Computed values

Be2V(PO4)2 (space group P-3, no. 147), double counting: following, bands: r2scan, kelvin: 600 / r²SCAN+DMFT at 600 K, paramagnetic / largest PM-state long-lived site magnetic moment along one axis calculated with DMFT 3.00 Bohr magnetons / largest instantaneous local magnetic moment along one axis from DMFT 3.03 Bohr magnetons